Compound	Space group	Case	Functional	Remark	Result
hexagonal Zr2S	P6_3/mmc, no. 194	at 5 GPa	PET-MAD-S 1.6 (machine-learned potential)	-	cell volume per atom 20 Å³ per atom
TiW4	I4/m	-	EAM (force field)	-	polycrystalline shear modulus in the Voigt-Reuss-Hill approximation 129.1 GPa; E_Hill 329.7 GPa; C11 408.3 GPa; C12 149.4 GPa; C13 170.7 GPa; C33 417.0 GPa
bcc Ta(110)/β-Ag2MoO4(110)	-	-	r2SCAN+rVV10	this method failed a lab check: work of separation	separation work 3.85 J m⁻²
ekanite (Ca2ThSi8O20)	-	-	DFT (r2SCAN)	without LO-TO splitting	highest optical phonon frequency at Γ 1204 cm⁻¹
Mn2FeNi	I-4m2	-	DFT (r2SCAN)	-	average Bader volume of Mn 11.6 Å3; average Bader volume of Fe 12.3 Å3; average Bader volume of Ni 13.3 Å3
tetragonal Cr2CoIr	P4/mmm, no. 123	-	DFT (r2SCAN)	-	paramagnetic Curie–Weiss temperature -2320 K
Ba12Pt5In	C2/m	-	r2SCAN+rVV10	-	electronic density of states at the Fermi level N(E_F) 0.57 per eV per atom
cubic MgHfIrAl	F-43m, no. 216	-	DFT (r2SCAN)	-	largest electro-optic tensor element r_ij 0.45 pm/V; maximum electro-optic figure of merit n³r 29.8 pm/V; max. EO figure of merit n³r/ε_r (ε_r parallel to the field) 0.90 pm/V; refractive index 4.051
triclinic C16H18Cu3N2O18P4	P-1, no. 2	-	r2SCAN+rVV10	-	Pugh's ductility index (B/G) 1.99; longitudinal speed of sound 4.55 km s⁻¹; shear sound velocity 2.50 km s⁻¹; average acoustic velocity 2.78 km s⁻¹; Debye temperature T_D 388 K; κ_min 1.2 W m-1 K-1
matlockite-type LaOBr(001) covered by Be(0001)	-	-	r2SCAN+rVV10 with HSE06 band edges	-	φ_Bn 2.65 eV
tetragonal ordered VMn2Ge0.5Si0.5	P4/mmm, no. 123	-	DFT (r2SCAN)	-	bulk elastic modulus 253 GPa
cubic YMn7O12	Im-3, no. 204	-	DFT (r2SCAN)	-	ΔH_f -2.3 eV per atom
monoclinic MgSiS3	P2_1/m, no. 11	-	r2SCAN+rVV10	-	second-order elastic constant C44 6.5 GPa; second-order elastic constant C55 7.8 GPa; second-order elastic constant C66 27.8 GPa; second-order elastic constant C15 -1.9 GPa; second-order elastic constant C25 3.1 GPa; second-order elastic constant C35 -3.4 GPa
AlP0.4375As0.5625/GaP0.1875As0.8125 heterostructure, (001) orientation, at the in-plane lattice constant of GaAs	-	-	HSE06+SOC	-	conduction band offset E_c(GaP0.1875As0.8125) − E_c(AlP0.4375As0.5625) 0.217 eV; valence band offset E_v(AlP0.4375As0.5625) − E_v(GaP0.1875As0.8125) -0.671 eV; calculated energy gap of AlP0.4375As0.5625 1.91 eV; calculated energy gap of GaP0.1875As0.8125 1.46 eV
RbLiCrO4	P31c	-	DFT (r2SCAN)	-	max. phonon frequency 993 cm⁻¹; ω_LO,max at Γ 993 cm⁻¹; average phonon frequency ⟨ω⟩ 376 cm⁻¹; T_D derived from the average phonon frequency 721 K; width of the largest phonon bandgap 420 cm⁻¹; zero-point energy correction 69.9 meV atom⁻¹
orthorhombic Ca2Ag3F7	Cmc2_1, no. 36	-	r2SCAN shifted to the HSE06 gap	-	long-wavelength refractive index 1.60; high-frequency relative permittivity 2.57; refractive index at a wavelength of 589 nm 1.62; long-wavelength birefringence 0.020; optical anisotropy Δn (589 nm) 0.024; ν_d 43